[r2SCAN+rVV10] hexagonal Cu₃As (copper(I) arsenide) in #194: magnetic moment = 0.00 μB/formula unit
[r2SCAN+U] monoclinic KCr₃O₈ in #12: magnetic moment = 0.00 μB/formula unit
[vdW-DF-C09] MnSSe in P2/m (remark: another spin order may be lower): magnetic moment = 2.73 μB/formula unit
[r2SCAN] triclinic NaPdF₃ in #2: magnetic moment = 0.00 μB/formula unit
[r2SCAN] Zr4Cu3Au in Pmm2: magnetic moment = 0.2 μB/formula unit
[r2SCAN] Ti2NbB4 in Immm: magnetic moment = 0.00 μB/formula unit
[HSE06+D3] trigonal PtMo₁₂S₂₄ in #156: magnetic moment = 0.00 μB/formula unit
[r2SCAN] orthorhombic NaHg₂NiF₇ in #74: magnetic moment = 0.00 μB/formula unit